DFT results

Sr₉Te₂Se [C2/m, #12], in the unit cell of Ba₉Te₂Se by BEEF-vdW -> DOS within ~0.4 eV of EF 0.990 states/eV per atom
YCu₃Al₂ [Cmcm, #63], Lu-on-Y substitution (Lu_{Y}), site fraction 1/4 by HSE06 -> DOS within ~0.4 eV of EF 0.330 states/eV per atom
La₄AlInO [I4mm, #107] by HISS -> DOS within ~0.4 eV of EF 0.448 states/eV per atom, mixing energy relative to La₄Al₂O and La₄In₂O in the I4/mmm structure -8.094 meV atom⁻¹
V2S5 [C2/c], on the lattice of Ta2S5 by r²SCAN -> DOS within ~0.4 eV of EF 0.365 states/eV per atom
FeIr2Ni8 [C2/m] by vdW-DF -> DOS within ~0.4 eV of EF 1.336 states/eV per atom, near-EF spin polarization -21.00 %, maximum local spin moment 2.803 Bohr magnetons
MgPt5P [P4/mmm], S substituting for P, 1 in 4 by r²SCAN -> DOS within ~0.4 eV of EF 0.354 states/eV per atom
Sc₄Au₂CuGa [R3̄m, #166], Zn-on-Ga substitution (Zn_{Ga}), site fraction 1/4 by HSE06 -> DOS within ~0.4 eV of EF 0.485 states/eV per atom
FeCoNiPt [Pmmm] by AM05 -> DOS within ~0.4 eV of EF 0.880 states/eV per atom, near-EF spin polarization -36.32 %, maximum local spin moment 2.884 Bohr magnetons
Mg₅Au₆Ga [C2/m, #12], neutral Mg vacancy (V_{Mg}) (next to 8 Au and 6 Mg), supercell of 24 atoms by HSE06 (remark: doubtful) -> DOS within ~0.4 eV of EF 0.250 states/eV per atom
ZrNi₂Si₂ [Fmmm, #69] by AM05 -> DOS within ~0.4 eV of EF 0.600 states/eV per atom
Sc2IrNi2Pt [C2/c], +3.38% shear strain between [001] and [010] by HSE06 -> DOS within ~0.4 eV of EF 0.596 states/eV per atom, E_strain 4.053 meV atom⁻¹, shear component of the stress tensor 2.513 GPa
L10 PtMn, (100)-plane biaxial strain: +3% by HSE03 (remark: doubtful: the run may have ended in a false, metastable or unconverged electronic or spin state) -> DOS within ~0.4 eV of EF 0.299 states/eV per atom
MoAl4 [No. 8], Bi substitutional on Al (site 1 of 7), 8.33% Bi doping by GGA-PBEsol -> DOS within ~0.4 eV of EF 0.321 states/eV per atom
Ti₂Nb₄Ni₉ [Cm, #8] by HSE12 -> DOS within ~0.4 eV of EF 0.511 states/eV per atom
Ca₃CoIn₃Sn₂ [P6̄2m, #189], Cd-on-Sn substitution (Cd_{Sn}), site fraction 1/6 by r²SCAN -> DOS within ~0.4 eV of EF 0.546 states/eV per atom
AgCu8Se6 [R-3], S substituting for Se, 1 in 12 by LDA -> DOS within ~0.4 eV of EF 0.536 states/eV per atom
La2IrPt3Ga4 [P-4m2], neutral La vacancy, 30-atom cell by HSE06 -> DOS within ~0.4 eV of EF 0.445 states/eV per atom
Ag₂C₃S₃ [P1̄, #2], in the unit cell of Cu₂C₃S₃ by WC -> DOS within ~0.4 eV of EF 0.198 states/eV per atom
ZrTaSn₂S₈ [P2/m, #10], (100)-plane biaxial strain: +1.2% by optB88-vdW -> DOS within ~0.4 eV of EF 0.221 states/eV per atom
Ba3Sr [Cmcm] by optB88-vdW -> DOS within ~0.4 eV of EF 1.443 states/eV per atom
Co4NiVS8 [R3m] by r²SCAN -> DOS within ~0.4 eV of EF 0.293 states/eV per atom, near-EF spin polarization -9.12 %, maximum local spin moment 1.871 Bohr magnetons
Ti₂Ir₂CoCuAl₂ [P4̄m2, #115], UUD spin structure by GGA-PBEsol -> DOS within ~0.4 eV of EF 0.579 states/eV per atom, near-EF spin polarization 5.98 %, maximum local spin moment 0.998 Bohr magnetons, relative energy vs. the run started with all spins parallel 19.44 meV per Co atom
HfTaNb [P3m1], Ti substituting for Nb, 1 in 9 by HSE06 -> DOS within ~0.4 eV of EF 0.928 states/eV per atom
NbPt12Al3 [P4/mmm], Cd substituting for Al (site 2 of 2), 1 in 6 by HISS -> DOS within ~0.4 eV of EF 0.374 states/eV per atom
NiCuSn₂ [P3̄m1, #164], Pb-on-Sn substitution (Pb_{Sn}), site fraction 1/18 by GGA-PBEsol -> DOS within ~0.4 eV of EF 0.411 states/eV per atom
Ta₅Au [Cmmm, #65] by LDA -> DOS within ~0.4 eV of EF 0.919 states/eV per atom
6R-TaSe2 [R3m], As substituting for Se (site 1 of 4), 1 in 16 by HSE06+D3(BJ) (remark: doubtful: the cells may differ in a second way, such as a distortion that only some of them made, so their differences needn't come from the stated change) -> DOS within ~0.4 eV of EF 0.388 states/eV per atom
IrSn [P3̄m1, #164], Na-on-Sn substitution (Na_{Sn}), site fraction 1/18 by HSE06 -> DOS within ~0.4 eV of EF 0.291 states/eV per atom
Ti₁₀PdSb₅ [C2, #5] by r²SCAN -> DOS within ~0.4 eV of EF 0.857 states/eV per atom
W₂TiMoTe₈ [Pmm2, #25], Bi-on-Ti substitution (Bi_{Ti}), site fraction 1/4 by N12 -> DOS within ~0.4 eV of EF 0.429 states/eV per atom